Sr3InP (space group C2/m) | r2SCAN+rVV10 | cell volume (20 atoms) 735.4 Å³